* β-Hf: GGA-PBEsol unit cell volume 42.48 Å³, number of atoms in the cell 2, volume per atom 21.24 Å³
* Fe7Co in C2/m: EAM (force field) unit cell volume (16 atoms) 186.4 Å³
* monoclinic CsK2BAs2 in C2/c: r2SCAN+rVV10 unit cell volume (24 atoms) 799.0 Å³
* tetragonal Zr16GaSi7 in I422: r²SCAN unit cell volume 937.4 Å³, number of atoms in the cell 48
* tetragonal W2InSi3 in P4mm: PET-OMat-S (machine-learned potential) unit cell volume 92.53 Å³, number of formula units Z 1
* Ir2AgSn4 in R-3m: r²SCAN unit cell volume (hexagonal axes) 451.7 Å³, number of formula units Z 3
* trigonal WMoCAl in P3m1: GGA-PBE unit cell volume 52.98 Å³, number of formula units Z 1
* cubic NiSi2 in Fm-3m: GGA-PBE unit cell volume (12 atoms) 161.9 Å³
* rhombohedral CsMg(BF4)3 in R-3c: r²SCAN unit cell volume (hexagonal axes) 1445 Å³, number of formula units Z 6
* monoclinic Bi2In2Se3Te3 in Cm: PBE+D3(BJ) unit cell volume (20 atoms) 601.9 Å³
* Ag4SeTe in Pc: PET-MAD-S 1.6 (machine-learned potential) (remark: doubtful) unit cell volume (12 atoms) 263.8 Å³
* tetragonal YSi2 in I4/mmm: PET-OMAD-S (machine-learned potential) unit cell volume 123.3 Å³, number of formula units Z 2, volume per atom 20.55 Å³